Within r2SCAN, CuPt-ordered GaAlAs2 in R3m is found to have an EPC constant λ at a p-type doping level of 0.1 holes/atom (r2SCAN) of 0.36, a logarithmic average frequency of the Eliashberg function α²F(ω) from r2SCAN with 0.1 doped holes per atom of 17.3 meV, a r2SCAN superconducting transition temperature from anisotropic theory with 0.1 holes per atom of 0.3 K and a SC transition temperature (r2SCAN, hole-doped, 0.1 h⁺/atom) of 0.3 K.